Simulation summary

| Crystal | Space group | Theory | ΔH_f [eV atom⁻¹] |
|---|---|---|---|
| Ca2Ge2PAs3 | C2 | HSE06 | -0.57 |
| hexagonal gadolinium indate (GdInO3) | P63cm | r2SCAN+rVV10 | -2.85 |